First-principles data

Formula; Symmetry; Theory; Result
NiTcO5; C2/c; r²SCAN+U; "density-of-states mass of conduction electrons 6.0 mₑ; electron effective density of states (Nc) at room temperature 3.7e+20 per cm³; splitting between the lowest CB and the next like-spin CB 0.51 eV; valence-band hole effective mass 2.3 mₑ; valence band DOS mass 5.1 mₑ; effective density of states for holes at room temperature 2.9e+20 per cm³"
ordered ZnTe0.25Se0.75; R3m; r²SCAN+rVV10; "density-of-states mass of conduction electrons 0.13 mₑ; electron effective density of states (Nc) at room temperature 1.1e+18 per cm³; gap to the next-higher conduction band 0.86 eV; valence-band hole effective mass 0.65 mₑ; valence band DOS mass 1.7 mₑ; effective density of states for holes at room temperature 5.7e+19 per cm³"
Ga2SeS2; I4_1md; r²SCAN+rVV10; "density-of-states mass of conduction electrons 1.3 mₑ; electron effective density of states (Nc) at room temperature 3.6e+19 per cm³; gap to the next-higher conduction band 0.15 eV; valence-band hole effective mass 2.1 mₑ; valence band DOS mass 3.4 mₑ; effective density of states for holes at room temperature 1.5e+20 per cm³"
A-site-ordered perovskite CaCu3Mn4O12; -; HSE06 hybrid DFT; "density-of-states mass of conduction electrons 1.0 mₑ; electron effective density of states (Nc) at room temperature 2.6e+19 per cm³; valence-band hole effective mass 1.2 mₑ; valence band DOS mass 1.4 mₑ; effective density of states for holes at room temperature 4.2e+19 per cm³"